Calculated properties

Compound & Symmetry & Theory & Formation enthalpy [eV atom⁻¹] \\
\hline
tetragonal Pt$_{2}$AuIn & I4/mmm, No. 139 & GGA-PBEsol & -0.30 \\